[DFT-HSE06] c-trizirconium tetranitride, Pb substituting for Zr (PbZr), 1/12 substitution: substitution energy E_sub = 8.09 eV
[r2SCAN+D3(BJ)] CH6BF4N3 (space group R3m), external pressure of 2 GPa: directionally averaged hole effective mass (harmonic mean) = 3.093 m0
[DFT-r2SCAN] PtSbS (space group P213): Im ε_inter at ħω = 3 eV = 12, Im ε_inter at ħω = 5 eV = 11
[DFT-r2SCAN] LaNi3Si2 (space group P63/mmc): 450 nm reflectance = 48 %, 550 nm reflectance = 47 %, 633 nm reflectance = 49 %, 650 nm reflectance = 50 %
[DFT-HSE06] AgPbAsS3 (space group P21/c), S vacancy, site 4e at 0.28 0.05 0.16: (2+/0) charge transition level above the VBM = 0.88 eV, (2+/0) charge transition level below the CBM = 1.20 eV
[DFT-HSE06] Ta5V (space group P4/mmm): lowest Γ-point phonon frequency excluding acoustic modes (imaginary reported as negative) = 48.51 cm⁻¹
[DFT-r2SCAN] CaSnO2S (space group P4mm): elastic stiffness C11 = 182 GPa, elastic stiffness C12 = 85.4 GPa, elastic stiffness C13 = 52.5 GPa, elastic stiffness C33 = 140 GPa, elastic stiffness C44 = 32.9 GPa, elastic stiffness C66 = 79.2 GPa
[r2SCAN shifted to the HSE06 gap] ordered LiTa0.5Nb0.5O3 (space group P4mm): refractive index n (λ → ∞) = 1.99, electronic part of the relative permittivity (ε_el) = 3.96, n(589 nm) = 2.04, double refraction at long wavelengths = 0.021, birefringence at 589 nm = 0.016, Abbe number = 28
[DFT-HSE06] theta-aluminum(III) oxide, Mg substituting for Al (MgAl), lattice site 4i, frac. coords [0.34, 0, 0.18] (remark: further charges may be stable): 0–0 transition energy for electron capture starting from charge state 0 = 5.98 eV, lattice relaxation energy for electron capture by the 0 charge state = 1.29 eV, average vibrational quantum for electron capture by a centre of charge 0 = 76 meV, lower limit on the Huang–Rhys factor for electron capture by a center of charge 0 = 16.9, classical ΔE_b for nonradiative electron capture at charge 0 = 4.29 eV, free-to-bound emission peak (radiative electron capture, initial q = 0) = 4.69 eV
[DFT-PBEsol] Al5NP3Sb (space group Cm): atomic volume = 19.2 Å³ per atom
[r2SCAN+rVV10] Ca2Pd3Bi4 (space group I4/mmm): colour parameter L* = 76, color coordinate a* = 8, yellowness (b*) = 12, C*_ab = 14
[DFT-r2SCAN] Ti4GaSn (space group C2/m): Im ε_inter at ħω = 0.5 eV = 36, Im ε_inter at ħω = 0.75 eV = 30, Im ε_inter at ħω = 1 eV = 32, Im ε_inter at ħω = 1.25 eV = 31, Im ε_inter at ħω = 1.5 eV = 28, Im ε_inter at ħω = 2 eV = 23
[DFT-PBEsol] TiPdAl (space group P63/mmc), (0001) biaxial strain, ε = -1% (remark: without LO-TO splitting): highest Γ-point phonon frequency = 329 cm⁻¹
[r2SCAN + SOC] Mg3(BO3)F3 (space group P63/m), holes (remark: The holes are so heavy that they may hop rather than move in bands, which the calculation assumes): thermopower at 300 K for a doping level of 1e+18 cm⁻³ = 875 μV/K, thermopower at 300 K for a doping level of 1e+19 cm⁻³ = 677 μV/K, thermopower at 300 K for a doping level of 1e+20 cm⁻³ = 479 μV/K, thermopower at 300 K for a doping level of 1e+21 cm⁻³ = 278 μV/K
[DFT-r2SCAN] RbSc(AsO4)F (space group Pna21): nearest-neighbour As–O distance = 1.68 Å, nearest-neighbour Sc–O distance = 2.02 Å, nearest-neighbour Sc–F distance = 2.05 Å, nearest-neighbour Rb–O distance = 2.86 Å
[DFT-HSE06] Cs2K4Mg2O5 (space group C2/m): calculated energy gap = 3.32 eV
[DFT-HSE06] HfNb2N (space group P4/nmm), (001) biaxial strain, ε = +1%: lowest Γ-point phonon frequency excluding acoustic modes (imaginary reported as negative) = 77.25 cm⁻¹
[RPA+ on r2SCAN's orbitals] 3C-carborundum, H_{i} migration, singly positive (remark: this method missed its lab check): barrier to long-range migration in 3D = 0.60 eV
[DFT-r2SCAN] amorphous Ga61Sn29Ge10 oxide (remark: a learned potential made the glass): zero-frequency dielectric constant = 12.176
[r2SCAN+rVV10] C13H15NOS2 (space group P21): main component V_zz of the EFG tensor at O = -16.8 ×10²¹ V/m², EFG asymmetry parameter η at the O site = 0.13, O quadrupolar coupling magnitude = 10.4 MHz, highest-frequency O NQR line = 3.10 MHz, main component V_zz of the EFG tensor at N = -7.06 ×10²¹ V/m², EFG asymmetry parameter η at the N site = 0.15
[DFT-r2SCAN] EuNi9In2 (space group P4/mbm): elastic stiffness C11 = 246 GPa, elastic stiffness C12 = 94.5 GPa, elastic stiffness C13 = 97.3 GPa, elastic stiffness C33 = 224 GPa, elastic stiffness C44 = 61.2 GPa, elastic stiffness C66 = 85.4 GPa
[DFT-r2SCAN] ordered Mg0.5Cd0.25Zn0.25S (space group I-42m): atomic volume = 22.5 Å³ per atom
[DFT-r2SCAN] La5IrGa2 (space group Pbam): formation enthalpy = -0.62 eV/atom
[DFT-r2SCAN] CuGe3As4 (space group Pmn21): plasma frequency ω_p = 3.37 eV, RMS Fermi velocity = 7.63 ×10⁵ m/s, ρλ = 34.5 ×10⁻¹⁶ Ω m², ω_p,min = 1.20 eV, maximum plasma frequency = 5.53 eV, resistivity scaling figure of merit ρλ for the best axis = 13.4 ×10⁻¹⁶ Ω m²
[r2SCAN+rVV10] BaIn2P2 (space group P2/m): phosphorus 3p band centre (filled states only, valence band top at zero) = -2.59 eV
[DFT-HSE06] FrRb2PdF5 (space group P4/mbm): calculated energy gap = 4.67 eV
[r2SCAN+rVV10] ZnN4H8Cl2 (space group C2/m): rms vibrational amplitude of zinc along a single axis at T = 298 K = 0.130 Å, rms vibrational amplitude of nitrogen along a single axis at T = 298 K = 0.125 Å, rms vibrational amplitude of hydrogen along a single axis at T = 298 K = 0.194 Å, rms vibrational amplitude of chlorine along a single axis at T = 298 K = 0.129 Å
[DFT-r2SCAN] ZnCr4Se8 (space group F-43m): DOS at E_F = 0.14 per eV per atom
[DFT-r2SCAN] strontium nitride bromide (Sr2NBr) (space group R-3m), (10-14)-oriented surface, Sr termination above NBr, from the bulk band edges: surface EA = 0.96 eV
[DFT-r2SCAN] PdPt5Cu4 (space group P4/mmm): average atomic basin volume of palladium from Bader analysis = 14.0 Å3, average atomic basin volume of platinum from Bader analysis = 16.8 Å3, average atomic basin volume of copper from Bader analysis = 10.1 Å3
[r2SCAN+rVV10] Bi2Te2S (space group P21/m): energy above hull (E_hull) = 95 meV/atom, cohesive energy per atom = 2.88 eV/atom, volumetric mass density = 7.23 g/cm³, formation enthalpy with spin-orbit coupling = -0.151 eV/atom [observed: Bi2Te2S (tetradymite, R-3m): density = 7.3 g/cm³]
[DFT-r2SCAN] Lu3TlC (space group Pm-3m): incompressibility = 94 GPa